DFT results

β-Fe2PO5 by WC (remark: not the ground state; doubtful: it includes the strain energy of another functional's geometry) => ΔE_f -1.66 eV/atom
Ca2AtBr3 (R-3m) by r2SCAN+rVV10 => ΔE_f -2.11 eV/atom
CaZn3SeTeS2 (Pmm2, no. 25) by PBEsol => ΔE_f -0.90 eV/atom
HgZn5S3Te3 (P3m1, no. 156) by LDA (remark: doubtful: it includes the strain energy of another functional's geometry) => ΔE_f -0.46 eV/atom
CsSrTaSe4 (P21/m, no. 11) by r2SCAN+rVV10 => ΔE_f -1.51 eV/atom
C8H19N2O2PS2 (P-1, no. 2) by r2SCAN+rVV10 => ΔE_f -0.33 eV/atom
Sr3Co2Ni4P6 (Immm, no. 71) by r2SCAN => ΔE_f -0.85 eV/atom
ordered Cs0.5Rb0.5PaTe3 (Fm-3m, no. 225) by r2SCAN => ΔE_f -1.15 eV/atom